First-principles data

Q: What does DFT (r2SCAN) give for Hf<sub>4</sub>CoNiP<sub>2</sub> (Pm)?
A: The resistivity times mean free path along worst axis is 31.7 ×10⁻¹⁶ Ω m².

Task: estimate the hybrid DFT (HSE06) result for NiBiSe (Pmn21).
Answer: energy of formation -0.27 eV per atom

Task: estimate the DFT (r2SCAN) result for Sr<sub>2</sub>Pd<sub>4</sub>AlSn<sub>3</sub> (P-4m2) (remark: metallic, and in good metals electrons carry most of the heat).
Answer: bulk over shear modulus 3.85, longitudinal sound speed 3.91 km/s, transverse sound speed 1.72 km/s, mean sound speed 1.94 km/s, Debye temperature 205 K and minimum lattice thermal conductivity 0.51 W/(m K)

Q: What does HSE06 + spin-orbit coupling give for SrSnSe2 (Cm)?
A: The undoped Seebeck coefficient with scattering by density of states (300 K) is 391 μV/K, the undoped Seebeck coefficient with scattering by density of states (600 K) is 191 μV/K and the undoped Seebeck coefficient with scattering by density of states (900 K) is 110 μV/K.